First-principles data

compound, symmetry, system, theory, remark, result, lab value
Ba3Cu4Al2, No. 12, -, r²SCAN, -, nearest neighbours (Cu–Al) 2.45 Å; nearest neighbours (Cu–Cu) 2.49 Å; nearest neighbours (Ba–Cu) 3.20 Å, -
AgSn2Te4, No. 166, -, r²SCAN+rVV10, -, mean Bader charge (Ag) 0.18 e; mean Bader charge (Sn) 0.78 e; mean Bader charge (Te) -0.44 e, -
Ge(TeO3)2, No. 14, chromium dopant on a tellurium site, r²SCAN with HSE06 band edges, -, zero phonon line (hole capture at charge -1) 2.77 eV; relaxation energy (hole capture at charge -1) 0.97 eV; mean phonon energy (hole capture at charge -1) 75 meV; classical barrier to nonradiative capture (hole capture at charge -1) 0.83 eV; emission peak if radiative (hole capture at charge -1) 1.79 eV; emission width at 300 K (hole capture at charge -1) 0.67 eV, -
SrSb2O6, P63/mcm, -, r²SCAN, -, mean Bader charge (Sr) 1.72 e; mean Bader charge (Sb) 3.05 e; mean Bader charge (O) -1.30 e, -
Sc5C3N, No. 186, -, GGA-PBEsol, -, volume 15.2 Å³ per atom, -
Ni14ZnGa, No. 38, -, r²SCAN, -, resistivity times mean free path along worst axis 10.9 ×10⁻¹⁶ Ω m²; spin polarisation of current 49 %, -
Co4Ni3Pd, No. 187, -, MACE-MPA-0 (machine-learned potential), -, volume 11.6 Å³ per atom, -
Mn4Co11Ge5, R-3m, -, r²SCAN, -, nearest neighbours (Co–Co) 2.40 Å; nearest neighbours (Co–Ge) 2.41 Å; nearest neighbours (Mn–Co) 2.46 Å, -
cesium hexafluorobromate, No. 166, -, HSE, -, theoretical smallest direct gap 5.418 eV, -
AgZnAl6, Amm2, -, r²SCAN, -, width of hyperbolic range 0.00 eV; mean interband ε2 from 800 to 2500 nm 44, -
SrZnIn, No. 187, -, r²SCAN, -, colour CIELAB (L*) 79; colour CIELAB (a*) 5; colour CIELAB (b*) 21; colour CIELAB (C*) 22, -
CsLiThO3, No. 63, -, HSE, -, theoretical band gap 5.31 eV, -
YSc3O6(1 1 1) surface, No. 206, -, r²SCAN, -, surface ionization energy 6.08 eV, -
Zn2Ga2SbAsTe2, Pm, -, r²SCAN+rVV10, -, volume 26.7 Å³ per atom, -
rhombohedral yttrium oxyfluoride, No. 166, native yttrium interstitial, DD-RSH-CAM, -, transition level above valence band (+3/+2) 5.66 eV; transition level below conduction band (+3/+2) 2.87 eV; transition level above valence band (0/-1) 7.50 eV; transition level below conduction band (0/-1) 1.04 eV, -
Cd4SiSe6, No. 9, -, r²SCAN+rVV10, -, density 5.52 g/cm³; energy above competing phases -15 meV/atom; cohesive energy 3.08 eV/atom, "density = 5.5591 g/cm³ (α, monoclinic, calculated from lattice parameters, X-ray)"
cubic sodium chlorate, -, -, AM05, -, bulk modulus 21 GPa, "bulk modulus = 26 GPa (single crystal, 298 K, from single-crystal elastic constants)"
TiNb3B8, No. 191, -, r²SCAN, -, energy of formation -0.85 eV per atom, -
Sr3SeS2, P-3m1, -, r²SCAN+rVV10, -, mean Bader basin volume (Sr) 19.1 Å³; mean Bader basin volume (Se) 39.8 Å³; mean Bader basin volume (S) 36.2 Å³, -
Ge7Si25, No. 1, -, r²SCAN, -, hole mass (at 6° from [1−10]) 0.20 m_e; hole mass (at 6° from [110]) 0.34 m_e; hole mass (along c) 0.68 m_e, -
Sn0.033Si0.967, No. 227, chemically disordered alloy, r²SCAN, -, volume 20.6 Å³ per atom, -
Mn5Si3-type Zr5Si3, No. 193, dilute Bi dopant, r²SCAN, it replaces Si, heat of solution at saturation 0.56 eV; change of volume 11.8 Å³ per solute atom, -
Pd4Cu3Sn, No. 123, -, r²SCAN, -, mean Bader charge (Pd) -0.37 e; mean Bader charge (Cu) 0.22 e; mean Bader charge (Sn) 0.83 e, -
Ti5Co4Zn, No. 123, -, r²SCAN, -, states at the Fermi level 0.61 per eV per atom, -